{"formula": "monoclinic Sc6As2P3Te", "sg": "C2/m, No. 12", "xc": "r2SCAN", "convex hull distance ΔE_hull [meV atom⁻¹]": 25, "cohesion energy [eV/atom]": 5.14, "D(EF) [per eV per atom]": 0.19, "bare Sommerfeld coefficient [mJ/(mol K²)]": 5.4, "mass per unit volume [g/cm³]": 4.35, "formation energy with SOC [eV/atom]": -1.615}
{"formula": "Li5SnAs3", "sg": "C2/c", "xc": "r2SCAN", "convex hull distance ΔE_hull [meV atom⁻¹]": 9, "cohesion energy [eV/atom]": 2.84, "D(EF) [per eV per atom]": 0.10, "bare Sommerfeld coefficient [mJ/(mol K²)]": 2.16, "mass per unit volume [g/cm³]": 3.57, "formation energy with SOC [eV/atom]": -0.644}
{"formula": "tetragonal Sr2Ce2Ge2O", "sg": "I4/mmm, No. 139", "xc": "r2SCAN", "convex hull distance ΔE_hull [meV atom⁻¹]": 0.0, "cohesion energy [eV/atom]": 4.62, "D(EF) [per eV per atom]": 0.55, "bare Sommerfeld coefficient [mJ/(mol K²)]": 9.10, "mass per unit volume [g/cm³]": 5.31}
{"formula": "trigonal Sr6NiCu intermetallic", "sg": "P-31c, No. 163", "xc": "r2SCAN", "convex hull distance ΔE_hull [meV atom⁻¹]": 59, "cohesion energy [eV/atom]": 2.38, "D(EF) [per eV per atom]": 0.60, "bare Sommerfeld coefficient [mJ/(mol K²)]": 11.36, "mass per unit volume [g/cm³]": 3.13}